## TiAl(101) on MgO(001) (rock salt structure)
r2SCAN+rVV10 results
remark: this method failed a lab check: a work of adhesion's change between two substrates
work of separation: 0.73 J/m²
work of adhesion (at most twice the metal's surface energy): 0.73 J/m²
contact angle: 130 degrees

## Pb5S2Br6 (space group No. 12)
r2SCAN shifted to the HSE06 gap + SOC results
computed onset above band gap: 0.33 eV
onset of direct absorption at 10 per μm: 3.10 eV
direct absorption at 589 nm: 0.00 per μm
efficiency of an ideal solar cell 0.5 μm thick by direct absorption: 12.6 %

## Ag2GaAl2 intermetallic (space group No. 10)
PET-OMat-S (machine-learned potential) results
lowest optical phonon at the zone centre (negative if imaginary): -32.23 cm⁻¹

## cobalt chromate (space group No. 63), double counting: following, bands: pbesol, kelvin: 600
PBEsol+DMFT at 600 K with no U on the anions results
magnetic ions' share of the states at the poorer edge of the gap by DMFT, taken as 0 if there is no gap or a wide band sets it: 15 %

## Imma Ca3GeO (110)/Pnma SrY2O4 (100) interface
r2SCAN+rVV10 results
work of separation: 1.21 J/m²
shortest distance across: 2.38 Å
interface dipole: 2.01 eV

## Cs2SrNiF6 (cesium strontium nickel fluoride) (space group No. 225)
r2SCAN+U results
nearest neighbours (Ni–F): 2.04 Å
nearest neighbours (Sr–F): 2.41 Å
nearest neighbours (Cs–F): 3.15 Å

## Ag2ZnSnS4 (space group I-4)
r2SCAN results
distance to the next valence band: 0.14 eV

## Sc2FeCo5Si2 (space group P4/mbm)
r2SCAN results
net magnetic moment: 0.7 μB/atom

## SrK2P4O12 (space group No. 82)
r2SCAN results
powder d: 0.19 pm/V
largest d with pump and harmonic polarised alike: 0.26 pm/V
Miller ratio: 0.079 pm/V

## Ra2LuAmO6 (space group Fm-3m)
r2SCAN results
sizes of spin moments (with spin-orbit coupling, Am): 3.78 μB

## Ca2SnN (space group Cmcm)
r2SCAN results
nearest neighbours (Ca–N): 2.37 Å
nearest neighbours (Sn–Sn): 2.98 Å

## CaBi intermetallic (space group No. 194)
r2SCAN+rVV10 results
computed band gap with spin-orbit coupling: 0.00 eV

## TiSi2O6 (space group No. 15), antisite silicon on the titanium sublattice (Si_Ti)
DD-RSH-CAM results
transition level above valence band (+2/+1): 1.28 eV
transition level below conduction band (+2/+1): 6.16 eV
transition level above valence band (+1/0): 1.78 eV
transition level below conduction band (+1/0): 5.67 eV

## Ga4In2PAs5 (space group No. 25), under uniaxial strain of -3.6% in the [001] direction, other dimensions fixed
HSE06 results
computed band gap: 1.2 eV

## Cd0.75Sn0.25S (space group No. 186), random substitutional alloy
HSE06 results
remark: The cell didn't keep the structure that is given, since its atoms moved up to 2.0 Å from their sites and it was strained by 5%, so its values are those of a distorted form
computed band gap with spin-orbit coupling: 1.65 eV

## BiCuSCl2 (space group Cmcm)
r2SCAN + SOC results
remark: The undoped crystal's own electrons and holes change the coefficient by 10 μV/K or more up to 10¹⁹ per cm³ at 600 K and up to 10²⁰ at 900 K, and the second set's often at heavier doping and lower temperature too. Those values, of which some even have their sign reversed, hang on the gap, and on giving electrons and holes the same relaxation time. r2SCAN usually makes a gap too narrow. HSE06 gives these bands a gap of 1.26 eV
undoped Seebeck coefficient (a, 300 K): -696 μV/K
undoped Seebeck coefficient (a, 600 K): -410 μV/K
undoped Seebeck coefficient (a, 900 K): -309 μV/K
undoped Seebeck coefficient (b, 300 K): 610 μV/K
undoped Seebeck coefficient (b, 600 K): 284 μV/K
undoped Seebeck coefficient (b, 900 K): 162 μV/K

## InSn3Cl7 (indium tin chloride) (space group No. 12)
r2SCAN + SOC results
valence spin splitting: 0.00 meV
valence spin splitting coefficient α: 0.00 eV Å
conduction spin splitting: 0.00 meV
conduction spin splitting coefficient α: 0.00 eV Å

## LaRhPdIn2 intermetallic (space group No. 129)
r2SCAN results
plasma frequency: 3.94 eV
rms Fermi velocity: 4.84 ×10⁵ m/s
resistivity times mean free path: 16.9 ×10⁻¹⁶ Ω m²
lowest plasma frequency: 3.36 eV
highest plasma frequency: 4.20 eV
resistivity times mean free path along best axis: 14.5 ×10⁻¹⁶ Ω m²

## Ga2GeSe (space group No. 122)
HSEsol results
formation energy: -0.3 eV/atom

## Na8Ga2O7 (sodium gallium oxide) (space group No. 14), gallium monovacancy (V_Ga), atomic position 4e: 0.19, 0.72, 0.15
r2SCAN with HSE06 band edges results
remark: further charges may be stable
unpaired electrons (charge +2): 1
unpaired electrons (charge +1): 0.00
unpaired electrons (charge 0): 1
unpaired electrons (charge -1): 0.00
unpaired electrons (charge -2): 1
unpaired electrons (charge -3): 0.00

## RuZnLaSrO6 (space group No. 7), for T = 600 K
r2SCAN results
lattice thermal conductivity: 1.8 W/(m K)
isotopically pure lattice thermal conductivity: 1.8 W/(m K)
lattice thermal conductivity in 100 nm grains: 1.6 W/(m K)
lattice thermal diffusivity: 0.57 mm²/s
isochoric heat capacity: 3.16 MJ/(m³ K)
heat capacity weighted anharmonic linewidth percent of frequency: 7.2

## Mg2Pd8Te (space group Immm)
r2SCAN results
volume: 16 Å³/atom

## lithium oxide (space group No. 136)
r2SCAN results
distance to the next valence band: 0.38 eV

## AcScMoO6 (space group P312)
r2SCAN results
computed least direct gap with spin-orbit coupling: 2.82 eV